ZrS2 [P21/c] / GFN1-xTB (tight binding) / unit cell volume 253.1 Å³ / number of formula units Z 4
Cd3Mg2Te5 [C2, No. 5] / PET-OMAD-S (machine-learned potential) / unit cell volume 677.4 Å³ / number of formula units Z 2
orthorhombic tritantalum pentanitride / vdW-DF2 / unit cell volume 436.2 Å³ / number of atoms in the cell 32
Pt3Zr3Ge2Si [P-62m, No. 189] / DFT-PBEsol / unit cell volume 149.0 Å³ / number of atoms in the cell 9
TiGeO2 [P2/m, No. 10] / r2SCAN+U / unit cell volume 1132 Å³ / number of atoms in the cell 80 / volume per atom 14.15 Å³
MoW2Ta [C2/m, No. 12] / r2SCAN+rVV10+SOC / unit cell volume (Z = 2) 129.1 Å³
Si4CSn3 [Pm, No. 6] / GFN1-xTB (tight binding) / unit cell volume 169.5 Å³ / number of atoms in the cell 8 / volume per atom 21.19 Å³
Ce3La7Ca3N13 [R3, No. 146] / DFT-r2SCAN / unit cell volume (hexagonal axes, Z = 3) 1352 Å³
In6Al3GaP2As8 [C2] / DFT-HSE06 / unit cell volume 1015 Å³ / number of formula units Z 2
LaIn3 [Pm-3m] / DFT-PBE / unit cell volume 110.9 Å³ / number of formula units Z 1
perovskite sodium trifluoromanganate / r2SCAN+U+rVV10 / unit cell volume (Z = 4) 248.0 Å³ / volume per atom 12.40 Å³
scandium orthovanadate (ScVO4) [Cmcm, No. 63] / DFT-PBEsol / unit cell volume 309.9 Å³ / number of formula units Z 4 / volume per atom 12.91 Å³